{"compound": "orthorhombic Ca1 Sc2 Si2", "space_group": "Pmmn, No. 59", "method": "r2SCAN", "site magnetic moment (max.) [Bohr magnetons]": 0.16, "magnetic polarization J [T]": 0.00, "magnitude of the spin polarisation of the Fermi-level density of states [%]": 0.00, "E(lowest non-FM order) − E(FM) [meV per magnetic atom]": -30}
{"compound": "tetragonal Co1 Ga6 O1", "space_group": "P-4, No. 81", "method": "r2SCAN", "total magnetic moment per atom [μ_B/atom]": 0.00}
{"compound": "GaSe(0001) [P-6m2] on a Si(111) [Fd-3m] substrate, lattice match 2", "method": "r²SCAN+rVV10", "minimum interfacial distance [angstrom]": 2.72}
{"compound": "trigonal Co1 Ru2", "space_group": "P-3m1, No. 164", "system": "(0001) surface, thickness t = 12.6 Å", "method": "HISS", "total magnetic moment per atom [μ_B/atom]": 1.54}
{"compound": "monoclinic S3 Tl3 Y1", "space_group": "P21/m, No. 11", "method": "HSE06", "total magnetic moment per atom [μ_B/atom]": 0.00}
{"compound": "rhombohedral Bi3 O3 S1", "space_group": "R-3, No. 148", "method": "r2SCAN", "DOS(EF) (with SOC) [per eV per atom]": 0.29}
{"compound": "rhombohedral Ag1 I5 Li4", "space_group": "R3m, No. 160", "method": "r²SCAN+D3(BJ)", "orientationally averaged effective hole mass (harmonic average) [m0]": 0.780}
{"compound": "monoclinic P1 Te5 Zr4", "space_group": "C2/m, No. 12", "method": "r²SCAN+rVV10", "lightness in the CIE L*a*b* color space": 72, "CIELAB a*": 1, "b*": 12, "C*ab": 12}